Calculated properties

| Compound | Space group | System | Method | Remark | Result | measured |
|---|---|---|---|---|---|---|
| lithium thiogermanate | P4$_2$/nmc, tetragonal | - | DFT (r2SCAN) | - | density 2.13 g/cm³; energy above competing phases -22 meV/atom; cohesive energy 3.66 eV/atom | Li4GeS4 (orthorhombic, Pnma): density = 2.255 g/cm³ (X-ray density) |
| LiGaGeO$_4$ | P4$_1$22, tetragonal | - | r2SCAN+rVV10 | - | energy of formation -2.12 eV per atom | - |
| IrRhPt$_2$ | P3m1, trigonal | - | DFT (PBEsol) | - | lowest optical phonon at the zone centre (negative if imaginary) 56.56 cm⁻¹; resistivity from phonons at 300 K (in the basal plane) 10.94 μΩ cm; resistivity from phonons at 300 K (along c) 21.34 μΩ cm; electron-phonon coupling constant λ 0.504; electrons' mean free path at 300 K 4.628 nm | - |
| In$_2$ZrS$_4$Cl$_2$ | C2/m, monoclinic | - | hybrid DFT (HSE06) | - | calculated least direct gap 2.17 eV | - |
| niobium diphosphide | C2/m, monoclinic | - | r2SCAN+rVV10 | - | volume 16.0 Å³ per atom | - |
| Be$_3$NbN$_3$ | P$\bar{3}$m1, trigonal | - | hybrid DFT (HSE06) | - | calculated band gap 0.35 eV | - |
| LiFe2F6 | P42/mnm | - | hybrid DFT (HSE06) | - | calculated band gap 0.92 eV | - |
| 1T-hafnium disulfide | - | nanosheet, thickness of 2 layers | SevenNet-0+D3(BJ) (machine-learned potential) | - | cleavage energy 0.44 J/m² | - |
| Zn$_2$SSe | P$\bar{4}$m2, tetragonal | biaxial ε$_∥$ = +4.5%, (001) plane | DFT (PBEsol) | - | lattice constant a 4.058 Å; lattice constant c 5.178 Å; density 4.709 g/cm³; mean distance to the nearest neighbour 2.388 Å; shortest distance from Zn to its first shell of neighbours 2.368 Å; longest distance from Zn to its first shell of neighbours 2.447 Å | - |
| Ni3Al4 | R-3m | +6.75% shear strain between [0001] and [1-100] | PET-MAD-S 1.6 (machine-learned potential) | - | energy relative to the unstrained cell 14.66 meV/atom; shear stress 5.421 GPa | - |
| NbRhP | Pnma, orthorhombic | - | r2SCANh | - | net moment 0.07 μB per atom | - |
| tin tungstate | P2$_1$/c, monoclinic | - | DFT (r2SCAN) | - | density 6.94 g/cm³; cohesive energy 5.76 eV/atom | - |
| CsAgUS$_3$ | Cmcm, orthorhombic | - | r2SCAN+rVV10 | - | density 5.84 g/cm³; energy above competing phases -70 meV/atom; cohesive energy 4.62 eV/atom | - |
| NdRe2Si2 | I4/mmm | - | DFT (r2SCAN) | 4f levels left out | calculated band gap 0.00 eV | - |
| KSc(SO$_4$)$_2$ | P$\bar{3}$, trigonal | - | DFT (r2SCAN) | - | density 2.66 g/cm³; cohesive energy 5.00 eV/atom | KSc(SO4)2 (monoclinic, KFe(SO4)2 type, C2/m): density = 2.49 g/cm³ (directly measured density) |
| AcB$_6$ | Pm$\bar{3}$m, cubic | - | DFT (r2SCAN) | - | resistivity at 300 K 5.2 μΩ cm | - |
| Mg$_2$Al$_2$Se$_5$ | P$\bar{3}$m1, trigonal | - | r2SCAN+rVV10 | - | density 3.97 g/cm³; energy above competing phases 17 meV/atom; cohesive energy 3.94 eV/atom | - |
| NbWMo$_2$ | P2/m, monoclinic | biaxial ε$_∥$ = +1%, (001) plane | PET-OMat-S (machine-learned potential) | - | volume 16.6 Å³ per atom | - |
| BaHgSe2 | Pnma | - | r2SCAN+rVV10 | - | hole mass in the heaviest direction 3.45 mₑ; holes' distance to the next band at their edge 0.26 eV; electrons' least distance to the next band, among the states near their edge 0.37 eV; holes' least distance to the next band, among the states near their edge 0.13 eV; distance from the electrons' edge to the other spin's 0.00 eV; distance from the holes' edge to the other spin's 0.00 eV | - |
| AlBN$_2$ | P$\bar{4}$m2, tetragonal | biaxial ε$_∥$ = -2%, (110) plane | optB88-vdW | - | mean electron mass 0.43 electron masses | - |
| hexagonal BaRhPdZn3 intermetallic | P-6m2 | - | DFT (r2SCAN) | - | volume 19.2 Å³ per atom | - |
| LiMg$_6$CrO$_8$ | P4/mmm, tetragonal | - | r2SCAN+U | - | spin polarisation of a current along its best direction 0.0 %; largest altermagnetic splitting 0.00 eV; mean altermagnetic splitting 0.000 eV | - |
| Al2SbAs | P-4m2 | - | DFT (PBEsol) | - | density 4.002 g/cm³; mean distance to the nearest neighbour 2.534 Å; mean distance from As to its 4 nearest neighbours 2.501 Å; mean distance from Sb to its 4 nearest neighbours 2.633 Å | - |
| MgZnCl$_4$ | I$\bar{4}$, tetragonal | - | hybrid DFT (HSE06) | - | calculated least direct gap 6.01 eV | - |